DFT results

## YScNiCu (#216)
r2SCAN results
Y 4d PDOS at EF (states/eV/Y atom): 0.73
Sc 3d PDOS at EF (states/eV/Sc atom): 0.76
Ni 3d PDOS at EF (states/eV/Ni atom): 0.51
Cu 3d PDOS at EF (states/eV/Cu atom): 0.12

## baddeleyite-type hafnium dioxide, La incorporated on the Hf sublattice paired with C incorporated on the O sublattice
r2SCAN results
remark: the host may rearrange around C_O–La_Hf(+5); C_O–La_Hf(+5) may not be converged
metastable (5+/4+) charge transition level above the VBM: 2.08 eV